Q: What does rev-vdW-DF2 give for monoclinic KZrO$_3$ (C2/m)?
A: The cell volume (20 atoms) is 290.7 Å³.

Q: What does SCAN give for tetragonal YCo$_2$Ge$_2$ (I4/mmm)?
A: The cell volume V is 152.9 Å³ and the number of atoms in the cell is 10.

Q: What does DFT-r2SCAN give for monoclinic La$_2$Cu$_2$AsP (C2/m)?
A: The unit cell volume is 497.3 Å³, the number of formula units Z is 4 and the volume per atom is 20.72 Å³.

Q: What does CHGNet 0.3.0 (machine-learned potential) give for NaMgHBr2 (Pmmm)?
A: The cell volume V is 111.7 Å³ and the number of atoms in the cell is 5.

Q: What does r²SCAN+rVV10 give for orthorhombic Ba$_3$SnTeS$_4$ (Cmcm)?
A: The volume of the conventional unit cell is 1122 Å³, the number of formula units Z is 4 and the volume per atom is 31.17 Å³.

Q: What does MACE-MPA-0 (machine-learned potential) give for Ag3Cu4 (I4/mmm)?
A: The volume of the conventional unit cell (Z = 2) is 205.1 Å³.

Task: estimate the SevenNet-l3i5 (machine-learned potential) result for rhombohedral Sc$_2$Mn$_3$Ir (R$\bar{3}$m).
Answer: unit cell volume (hexagonal axes) 269.6 Å³ and number of formula units Z 3

Task: estimate the DFT-r2SCAN result for orthorhombic Lu$_3$AlO$_6$ (Cmc2$_1$).
Answer: conventional cell volume (Z = 4) 495.7 Å³

Q: What does DFT (LDA) give for tetragonal Na$_4$SnS$_4$ (sodium tetrathiostannate) (P$\bar{4}$2$_1$c)?
A: The volume of the unit cell is 401.9 Å³, the number of formula units Z is 2 and the volume per atom is 22.33 Å³.

Q: What does DFT-r2SCAN give for rhombohedral Mg$_2$RhCuO$_6$ (R3)?
A: The unit cell volume (hexagonal axes, 30 atoms) is 297.6 Å³ and the volume per atom is 9.920 Å³.

Task: estimate the DFT-r2SCAN result for monoclinic Ta$_2$NbPC$_2$ (Pm).
Answer: unit-cell volume 83.58 Å³, number of atoms in the cell 6 and volume per atom 13.93 Å³

Q: What does DFT-PBEsol give for tetragonal MgHg$_2$ZnTe$_4$ (P$\bar{4}$m2)?
A: The cell volume is 259.5 Å³, the number of formula units Z is 1 and the volume per atom is 32.44 Å³.

Task: estimate the PET-MAD-S 1.6 (machine-learned potential) result for hexagonal Ca$_2$Y$_2$CAs$_2$ (P$\bar{6}$m2).
Answer: cell volume (Z = 1) 181.4 Å³

Task: estimate the TM result for MgTiO3 (Cmcm).
Answer: cell volume 193.9 Å³ and number of formula units Z 4

Q: What does optB88-vdW give for CsCl-type thallium bromide?
A: The unit cell volume is 64.44 Å³, the number of atoms in the cell is 2 and the volume per atom is 32.22 Å³.

Task: estimate the SevenNet-0 (machine-learned potential) result for tetragonal AgAu$_2$ (I4/mcm).
Answer: volume of the unit cell (12 atoms) 228.2 Å³